rhombohedral Ag2HfTeO6 (space group R3, No. 146) by DFT-r2SCAN → crystal density 7.37 g/cm3, formation energy with respect to competing phases 42 meV atom⁻¹, E_coh per atom 4.72 eV per atom
orthorhombic ordered AlSb0.25As0.75 (space group Pmn21, No. 31) by r2SCAN+rVV10 → crystal density 3.90 g/cm3, formation energy with respect to competing phases 23 meV atom⁻¹, E_coh per atom 3.86 eV per atom
monoclinic Na2BiInSe4 (space group P2/c, No. 13) by DFT-r2SCAN → crystal density 5.60 g/cm3, formation energy with respect to competing phases 53 meV atom⁻¹, E_coh per atom 3.00 eV per atom
amorphous SiO2-ZnO (28 mol% ZnO, balance SiO2) by r2SCAN+rVV10 (remark: a learned potential made the glass) → mass per unit volume 2.830 g/cm3, Young modulus 65.222 GPa, average cation coordination number 3.991, average bond length 1.719 angstrom, E_form -2.648 eV per atom
rhombohedral Al2RuVO6 (space group R32, No. 155) by r2SCAN+U → crystal density 5.38 g/cm3, formation energy with respect to competing phases 54 meV atom⁻¹, Fermi-level density of states 0.20 per eV per atom
monoclinic KVMoO6 (space group Cc, No. 9) by DFT-r2SCAN → crystal density 3.52 g/cm3, formation energy with respect to competing phases 19 meV atom⁻¹
amorphous Al2O3-HfO2 (37.9 mol% Al2O3, balance HfO2) by r2SCAN+rVV10 (remark: a learned potential made the glass) → volumetric mass density 6.49 g/cm3
monoclinic Sc6GeSe5 (space group C2/m, No. 12) by DFT-PBEsol → crystal density 5.16 g/cm3, formation energy with respect to competing phases 7 meV atom⁻¹, Fermi-level density of states 0.47 per eV per atom
amorphous Ge19Si44Te37 by r2SCAN+rVV10 (remark: a learned potential made the glass) → volumetric mass density 4.24 g/cm3
tetragonal Pt4Ni3PdSi4 (space group I-42m, No. 121) by DFT-r2SCAN → crystal density 12.38 g/cm3, mean distance to the closest neighbouring atom 2.327 angstrom, a-axis lattice constant 5.096 angstrom, c 12.14 angstrom, average distance d_avg from Ni to the 12 nearest atoms 2.578 angstrom, average distance d_avg from Pd to the 12 nearest atoms 2.613 angstrom
rhombohedral Pb2SiGe2 (space group R3m, No. 160) by DFT-r2SCAN → crystal density 6.861 g/cm3, mean distance to the closest neighbouring atom 2.595 angstrom, a-axis lattice constant 3.994 angstrom, c 61.77 angstrom, average distance from the Pb site to its 4 nearest neighbors 3.101 angstrom
LiHgVO4 (space group P-421m) by r2SCAN+U → crystal density 5.54 g/cm3, formation energy with respect to competing phases 2 meV atom⁻¹